We ran a learned potential, harmonic, on a structure that the potential relaxed and DFT didn't on triclinic Cu$_{15}$BeB$_{16}$PSe$_{31}$ in P1 and found that its MLIP ratio of the top to the bottom of the first phonon gap (1 if gapless) is 1.06, its zero-point vibrational energy (ZPVE) from a machine-learning interatomic potential is 52.2 meV atom⁻¹ and its vibrational entropy at 298 K from a machine-learning potential is 1651 J/(mol K). We ran r²SCAN on cubic Ti-Ta-Mn-Fe compound TiTaMnFe in F-43m and found that its E_above_hull is 21 meV atom⁻¹, its cohesive energy (E$_{coh}$) is 5.29 eV/atom, its N(E$_{F}$) is 0.23 per eV per atom, its bare linear specific-heat coefficient γ$_{b}$ is 2.20 mJ/(mol K²), its ρ is 10.5 g/cm3 and its formation enthalpy with spin-orbit coupling is -0.165 eV/atom. We ran PBEsol+DMFT on hexagonal TiMoS$_{2}$Se$_{2}$ in P-6m2 and found that its electronic specific heat coefficient C$_{el}$/T is 3.930 mJ/(mol K²). When trigonal Y$_{3}$PSe$_{2}$ in P-3m1 is calculated with r²SCAN, the E_above_hull is 19 meV atom⁻¹, the cohesive energy (E$_{coh}$) is 5.50 eV/atom, the N(E$_{F}$) is 0.39 per eV per atom, the bare linear specific-heat coefficient γ$_{b}$ is 5.52 mJ/(mol K²) and the ρ is 5.34 g/cm3. When trigonal Sc-Mg-Pt-Ga compound ScMgPt$_{2}$Ga$_{2}$ in P-3m1 is calculated with r²SCAN, the E_above_hull is 35 meV atom⁻¹, the cohesive energy (E$_{coh}$) is 4.73 eV/atom, the N(E$_{F}$) is 0.41 per eV per atom, the bare linear specific-heat coefficient γ$_{b}$ is 5.82 mJ/(mol K²), the ρ is 9.94 g/cm3 and the formation enthalpy with spin-orbit coupling is -0.918 eV/atom. When monoclinic silver platinum fluoride Ag$_{3}$PtF$_{7}$ in Cm is calculated with r²SCAN, the constant-volume heat capacity at 50 K is 91 J/(mol K), the constant-volume heat capacity at 100 K is 152 J/(mol K), the constant-volume heat capacity at 200 K is 213 J/(mol K), the constant-volume heat capacity at 298 K is 240 J/(mol K), the constant-volume heat capacity at 600 K is 264 J/(mol K) and the constant-volume heat capacity at 1000 K is 271 J/(mol K). When a thin film exposing the (110) face of Ti-V compound Ti$_{3}$V (roughly 11 Å in thickness, outermost Ti sites occupied by Hf) is calculated with PBEsol+DMFT, the electronic specific heat coefficient C$_{el}$/T is 17.524 mJ/(mol K²). We ran PBEsol on LaAg2Al3 in P6/mmm and found that its third-law entropy at 298.15 K is 205.98 J/(mol K). In experiments on unstrained Nb3Au (A15, Pm-3n), the Sommerfeld coefficient is 22.84 mJ/(mol K²). We ran PBEsol+DMFT on Nb3Au in Pm-3n (+0.75% uniaxial strain along [001]) and found that its electronic specific heat coefficient C$_{el}$/T is 21.320 mJ/(mol K²). We ran r²SCAN on monoclinic Y-Ru-In compound Y$_{4}$RuIn$_{2}$ in C2/m and found that its E_above_hull is 48 meV atom⁻¹, its cohesive energy (E$_{coh}$) is 4.42 eV/atom, its N(E$_{F}$) is 0.79 per eV per atom, its bare linear specific-heat coefficient γ$_{b}$ is 12.95 mJ/(mol K²) and its ρ is 6.06 g/cm3. We ran r2SCAN+U on tetragonal CrRuO₄ in I4₁md, No. 109 and found that its E_above_hull is 0.0 meV atom⁻¹, its N(E$_{F}$) is 0.07 per eV per atom, its bare linear specific-heat coefficient γ$_{b}$ is 0.90 mJ/(mol K²) and its ρ is 5.86 g/cm3. We ran r²SCAN on Na3Cr3TaS8 in C2/m and found that its E_above_hull is 41 meV atom⁻¹, its cohesive energy (E$_{coh}$) is 4.24 eV/atom, its N(E$_{F}$) is 0.13 per eV per atom, its bare linear specific-heat coefficient γ$_{b}$ is 4.5 mJ/(mol K²), its ρ is 3.88 g/cm3 and its formation enthalpy with spin-orbit coupling is -1.219 eV/atom. Experiment gives FeSi (P213) a standard entropy of 11 cal/(mol K) (ε, 298 K). We ran r²SCAN on B20 iron monosilicide (FeSi) and found that its S$_{vib}$(50 K) is 1.0 J/(mol K), its S$_{vib}$(100 K) is 7.2 J/(mol K), its S$_{vib}$(200 K) is 25.4 J/(mol K), its S$_{vib}$(298 K) is 41.0 J/(mol K), its S$_{vib}$(600 K) is 72.8 J/(mol K) and its S$_{vib}$(1000 K) is 97.6 J/(mol K). When monoclinic scandium tungsten aluminum carbide Sc$_{4}$W$_{2}$Al$_{3}$C$_{3}$ in C2/c is calculated with r²SCAN, the E_above_hull is 0.0 meV atom⁻¹, the cohesive energy (E$_{coh}$) is 6.01 eV/atom, the N(E$_{F}$) is 0.40 per eV per atom, the bare linear specific-heat coefficient γ$_{b}$ is 11.3 mJ/(mol K²), the ρ is 5.96 g/cm3 and the formation enthalpy with spin-orbit coupling is -0.531 eV/atom. When Sc2Cu5Ga3 in R-3m is calculated with r2SCAN, harmonic, at constant volume, the r²SCAN-calculated harmonic lattice heat capacity C$_{v}$ at 298 K is 236 J/(mol K). We ran r²SCAN on tetragonal Ni-Ir-Pt compound Ni$_{6}$IrPt in P4/mmm and found that its E_above_hull is 21 meV atom⁻¹, its cohesive energy (E$_{coh}$) is 5.12 eV/atom, its N(E$_{F}$) is 1.30 per eV per atom, its bare linear specific-heat coefficient γ$_{b}$ is 24.48 mJ/(mol K²), its ρ is 13.04 g/cm3 and its formation enthalpy with spin-orbit coupling is -0.031 eV/atom.